Calculated properties

r2SCAN+U run on MnWMoO₆ (space group Pc) finished: average Bader charge of Mn = 1.62 e, average Bader charge of W = 3.20 e, average Bader charge of Mo = 2.42 e, average Bader charge of O = -1.21 e
r2SCAN+rVV10 shifted to the HSE06 gap run on Cs₃Na₂PuCl₉ (space group P3̄m1) finished: n(0) = 1.72, high-frequency dielectric constant ε∞ = 2.96, refractive index at 589 nm = 1.85, Δn(λ → ∞) = 0.042, birefringence (λ = 589 nm) = 0.193, direct absorption onset at α = 1 μm⁻¹ = 2.12 eV
r2SCAN+rVV10 shifted to the HSE06 gap run on AgGaPoSe (space group I2₁2₁2₁) finished: refractive index along the a axis at 589 nm = 3.90, RI at 589 nm (along b) = 4.00, refractive index nc at 589 nm = 3.85
r²SCAN run on RbKAs (space group R-3m), (0001) surface finished: surface energy = 0.16 J m⁻²
r²SCAN run on Au₂B₂Se₃S (space group C2) finished: powder SHG coefficient = 43.0 pm/V, max. d_SHG (all polarizations parallel) = 73.8 pm/V, Miller's ratio = 0.052 pm/V
r²SCAN run on Ca₃Ga₄Al₄ (space group Immm) finished: real permittivity ε′ at 633 nm = -4.1, imaginary relative permittivity (2nk) at 633 nm = 36
HSE06 run on KLaVWO6 (space group R-3) finished: cell volume per atom = 12.5 A^3/atom
r²SCAN run on silver aluminum telluride (space group I4̄2d), -1.6% uniaxial strain along [110] finished: frequency of the lowest Γ-point optical mode (negative values denote imaginary frequencies) = 31.50 cm^-1, orientationally averaged electronic relative permittivity εr,∞ = 7.609, orientationally averaged refractive index in the long-wavelength limit = 2.758
HSE06 run on Ta₄WMo₅ (space group P4/mmm), (110) facet, 4.5 Å film (remark: doubtful: it includes the strain energy of another functional's geometry) finished: surface energy = 3.17 J m⁻²
HSE06 run on CuMgInTe₃ (space group Cm) finished: high-frequency dielectric constant ε∞ = 7.60, refraction index = 2.76, birefringence = 0.039, reflectivity below the band gap = 0.219, electronic polarizability = 30.6 Å³ per formula unit
r2SCAN with HSE06 band edges run on KTP-type potassium germanyl phosphate, Cl on the O site, site 4a at 0.23 0.55 0.69, in the growth that favours it most (remark: further charges may be stable) finished: ΔEf(q = +1) with the Fermi energy at the VBM = -1.47 eV
r²SCAN run on delafossite copper indium oxide (space group R3̄m) finished: frequency of the lowest Γ-point optical mode (negative values denote imaginary frequencies) = 122.2 cm^-1, average κL at 300 K = 31.17 W/(m·K), κL perpendicular to c at 300 K = 26.45 W/(m·K), lattice thermal conductivity κL along c at 300 K = 40.60 W/(m·K), average lattice thermal conductivity of the isotopically pure crystal at 300 K = 31.91 W/(m·K)